| formula | theory | unit cell volume [Å³] | number of formula units Z |
|---|---|---|---|
| aeschynite-type CaTa2O6 | HSE06 | 447.8 | 4 |